Simulation summary

formula  space group  functional  result
Ca4GdO(BO3)3  Cm  r²SCAN0  cell volume (Z = 2) 446.0 Å³
Au2PbGa2  P63/mmc  MACE-MPA-0 (machine-learned potential)  cell volume (Z = 2) 227.8 Å³
Fe3Ni4Zn  P4/mmm  r2SCAN meta-GGA  cell volume (Z = 1) 90.64 Å³
ScGaAl2N4  Pm  GGA-PBEsol  cell volume 92.30 Å³; number of formula units Z 1
Mg2GeS4  I-42m  MACE-MPA-0 (machine-learned potential)  cell volume 344.0 Å³; number of formula units Z 2; volume per atom 24.57 Å³
Ti2AlO  P63/mmc  r2SCAN meta-GGA  cell volume 102.4 Å³; number of atoms in the cell 8
PbSi5C5Sn  Cm  PET-OMat-S (machine-learned potential)  cell volume (Z = 2) 326.9 Å³
SrCdMn2Cl8  P2/m  r²SCAN+U+rVV10  cell volume 298.6 Å³; number of atoms in the cell 12
CsPbBiI6  P312  r²SCAN+rVV10  cell volume (Z = 1) 455.2 Å³
ZnTeO4  F-43m  GGA-PBEsol  cell volume 630.7 Å³; number of formula units Z 4
LaYCd6  P4/mmm  HSE12  cell volume (8 atoms) 193.0 Å³
Ag3Ru(NH3)6(CN)6·2H2O  P-1  r²SCAN+rVV10  cell volume (Z = 1) 469.2 Å³; volume per atom 10.20 Å³
Cs2MgF4  I4/mmm  r²SCAN0  cell volume (Z = 2) 253.8 Å³
HfZr2TiS8  Amm2  SevenNet-l3i5 (machine-learned potential)  cell volume 572.4 Å³; number of atoms in the cell 24; volume per atom 23.85 Å³
Ba3Sc2ZrS5O4  P1  MACE-MPA-0 (machine-learned potential)  cell volume (Z = 1) 314.6 Å³
Sr4AuHg3  Pmm2  SevenNet-0 (machine-learned potential)  cell volume 269.8 Å³; number of formula units Z 1
BaSr2Ti2O7  I4/mmm  r2SCAN meta-GGA  cell volume (Z = 2) 319.4 Å³
MoSi2-type Hf2Cu  I4/mmm  r2SCAN meta-GGA  cell volume (6 atoms) 111.2 Å³
CdCuO2  R3m  WC  cell volume (hexagonal axes, Z = 3) 161.9 Å³
CrCo6Ga5  P-3m1  r2SCAN meta-GGA  cell volume 139.6 Å³; number of atoms in the cell 12
rock-salt InSe  -  GGA-PBE  cell volume (Z = 4) 208.1 Å³; volume per atom 26.01 Å³
Cs3Rb5Te4  Pm  GGA-PBEsol  cell volume 566.4 Å³; number of formula units Z 1
ReVS3Te  Pmn21  MACE-MPA-0+D3(BJ) (machine-learned potential)  cell volume (Z = 2) 229.5 Å³
PdAuSnBi  P3m1  GGA-PBEsol  cell volume 89.44 Å³; number of atoms in the cell 4
ZrTi4Mo  P-3m1  r2SCAN meta-GGA  cell volume (6 atoms) 107.5 Å³
Zr6TiPd  I4/mmm  r2SCAN meta-GGA  cell volume (Z = 2) 341.4 Å³; volume per atom 21.34 Å³
Y2MgRh5B2  P4/mbm  r2SCAN meta-GGA  cell volume (Z = 2) 290.8 Å³; volume per atom 14.54 Å³
Sn2Ge5C  Cmm2  PET-MAD-S 1.6 (machine-learned potential)  cell volume (Z = 2) 357.0 Å³
HgMg5S3Se3  P3m1  DFT-LDA  cell volume (Z = 1) 287.8 Å³
Li2Ba2HfS5  C2/m  r2SCAN meta-GGA  cell volume (Z = 2) 467.2 Å³
LaPtSi  I41md  PET-OMat-S (machine-learned potential)  cell volume 268.6 Å³; number of atoms in the cell 12
Cd3SnSF6  R3m  r2SCAN meta-GGA  cell volume (hexagonal axes, Z = 3) 503.2 Å³